[r2SCAN with spin–orbit coupling] SrZrV2O8 (space group C2/m), electrons: highest power factor over relaxation time (300 K) = 6.1 ×10¹⁰ W/(m K² s), highest power factor over relaxation time (600 K) = 13 ×10¹⁰ W/(m K² s), highest power factor over relaxation time (900 K) = 18 ×10¹⁰ W/(m K² s)
[r2SCAN+rVV10] CsCaGaS3 (space group Cmcm): hole mass (along a) = 0.44 m_e, hole mass (along b) = 9.8 m_e
[r2SCAN] eta-Hf3N2 (space group R-3m): unscreened plasma energy of free electrons = 3.62 eV, least unscreened plasma energy over polarisations = 3.24 eV, lowest plasmon = 18.64 eV, plasmonic quality −ε1/ε2 at 633 nm = 0.07, sunlight absorbed by an opaque piece = 46 %, daylight through a 10 nm film = 32 %
[r2SCAN with spin–orbit coupling] half-Heusler TiRhSb (space group F-43m) (remark: The undoped crystal's own electrons and holes change the coefficient by 10 μV/K or more up to 10¹⁹ per cm³ at 900 K, and the second set's often at heavier doping and lower temperature too. Those values hang on the gap, and on giving electrons and holes the same relaxation time): undoped Seebeck coefficient (600 K) = -88 μV/K, undoped Seebeck coefficient (900 K) = 57 μV/K
[r2SCAN] Sc2WCoOs4B2 (space group P2/m): largest atomic moment = 0.98 μB, magnetisation = 0.00 T, size of the spin polarisation at Fermi level = 0.00 %, lead of parallel spins over the best other order = -16 meV per magnetic atom
[r2SCAN] Fe4Rh (space group I4/mmm): formation energy = -0.14 eV per atom
[r2SCAN] MgRh2SnO6 (space group R3): static dielectric constant = 11.8
[r2SCAN] Sr2Al2GeO7 (space group P2_1): rms displacement along one axis at 0 K (Sr) = 0.041 Å, rms displacement along one axis at 0 K (Al) = 0.044 Å, rms displacement along one axis at 0 K (Ge) = 0.036 Å, rms displacement along one axis at 0 K (O) = 0.058 Å
[r2SCAN] TiCd (space group P4/nmm): plasma frequency = 4.21 eV, rms Fermi velocity = 4.57 ×10⁵ m/s, resistivity times mean free path = 16.0 ×10⁻¹⁶ Ω m², lowest plasma frequency = 3.78 eV, highest plasma frequency = 4.41 eV, resistivity times mean free path along best axis = 14.4 ×10⁻¹⁶ Ω m²
[r2SCAN+U] SnV9O25 (space group P-1): density = 3.70 g/cm³, energy above competing phases = 54 meV/atom
[r2SCAN+rVV10] C17H15ClO2 (space group P2_1): hole mass (along a) = 2.5 m_e, hole mass (along b) = 8.0 m_e
[r2SCAN] CaSn (space group Cmcm): absorption of a small sphere in water (400 to 700 nm) = 10 μm²/μm³, absorption of a small sphere in water (700 to 1350 nm) = 3.9 μm²/μm³
[PBEsol] Ag4Zn2Al (space group Cmmm), point defect In_Al, 1 in 4: substitution energy = 0.35 eV
[r2SCAN] Fe4CoB3 (space group Cmcm): volume = 8.9 Å³ per atom
[HSE06] Ba2CuNSe (space group P4/mmm): net magnetic moment = 0.00 μB per atom
[r2SCAN] Ruddlesden–Popper NaNdTiO4 (space group P4/nmm): electron density of states mass = 2.4 m_e, effective density of conduction states at 300 K = 9.1e+19 per cm³, distance to the next conduction band = 0.00 eV, hole mass = 4.8 m_e, hole density of states mass = 12 m_e, effective density of valence states at 300 K = 1e+21 per cm³
[r2SCAN] carbon (space group Fd-3m): lattice constant a = 3.559 Å [measured: a = 3.567 Å (diamond, natural diamond)]
[r2SCAN] Cu3(CO3)2(OH)2 (space group P21/c), at 300 K: median speed (heat carriers) = 2.3 km/s
[r2SCAN] LaMn2GeSi (space group I4mm) (remark: metallic, and in good metals electrons carry most of the heat): bulk over shear modulus = 1.32, longitudinal sound speed = 5.23 km/s, transverse sound speed = 3.21 km/s, mean sound speed = 3.54 km/s, Debye temperature = 394 K, minimum lattice thermal conductivity = 0.91 W/(m K)
[r2SCAN+rVV10 with HSE06 band edges] Cu2CdSnTe2S2 (space group Fmm2), Cu vacancy, in the growth that favours it most: formation energy with Fermi level in mid gap = 0.20 eV
[SevenNet-l3i5 (machine-learned potential)] La2BiO2 (space group I4/mmm), +1.6% biaxial strain in the (001) plane, other dimensions held: lowest optical phonon at the zone centre (negative if imaginary) = 45.44 cm⁻¹
[Boltzmann equation in r2SCAN] Ca2ZrO4 (space group Pbam): share of the lattice thermal conductivity that is tunnelling between modes at 300 K by the Boltzmann equation in r2SCAN = 5.13 %, ratio of the lattice thermal conductivity in r2SCAN at 300 K in the best direction to that in the worst = 2.09, lattice thermal conductivity in r2SCAN at 300 K in the worst direction = 6.38 W/(m K), mean width of the phonons, as a share of their frequency, in r2SCAN at 300 K = 2.0 %, mean lattice thermal conductivity at 300 K by the Boltzmann equation in r2SCAN = 8.83 W/(m K)
[r2SCAN+U] La2MgNiO6 (space group R-3): net magnetic moment = 0.00 μB per atom
[HSE06] LT-TiPtGe, point defect v_Ge: transition level above valence band (-3/-4) = 1.21 eV, transition level below conduction band (-3/-4) = 0.42 eV
[PBEsol] NbTaV (space group Imma), +3% shear strain between [100] and [001]: lowest optical phonon at the zone centre (negative if imaginary) = 91.87 cm⁻¹
[r2SCAN with HSE06 band edges] Cd4BeS5 (space group I-4), S vacancy, site 2c at 0 0.5 0.25, in the growth that favours it most: formation energy with Fermi level at valence band top (charge +2) = -1.30 eV, formation energy with Fermi level at valence band top (charge +1) = 0.39 eV, formation energy with Fermi level at valence band top (charge 0) = 1.20 eV, formation energy with Fermi level at valence band top (charge -1) = 3.91 eV, formation energy with Fermi level at valence band top (charge -2) = 6.82 eV
[r2SCAN+rVV10] K2AmCl6 (space group P21/c): effective density of valence states at 300 K = 1.1e+20 per cm³, distance to the next valence band of its spin = 0.00 eV, distance to the valence top of the other spin = 0.83 eV
[LDA] half-Heusler HfIrBi (space group F-43m): lowest optical phonon at the zone centre (negative if imaginary) = 141.0 cm⁻¹
[r2SCAN+U] Mn3O5F (space group P2/m): net magnetic moment = 1.11 μB per atom
[r2SCAN] La3Pt13B2 (space group P6/mmm): plasma frequency = 3.03 eV, rms Fermi velocity = 2.80 ×10⁵ m/s, resistivity times mean free path = 17.8 ×10⁻¹⁶ Ω m², lowest plasma frequency = 2.58 eV, highest plasma frequency = 3.76 eV, resistivity times mean free path along best axis = 10.7 ×10⁻¹⁶ Ω m²
[r2SCAN+U] PbUCl6 (space group P-31c): electron density of states mass = 9.2 m_e, effective density of conduction states at 300 K = 7e+20 per cm³, distance to the next conduction band of its spin = 0.00 eV, distance to the conduction bottom of the other spin = 0.98 eV, hole mass = 6.3 m_e, hole density of states mass = 4.5 m_e
[HSE06] Sr2VNbO6 (space group C2/m), spins alternating (010) planes (remark: doubtful): calculated band gap = 1.07 eV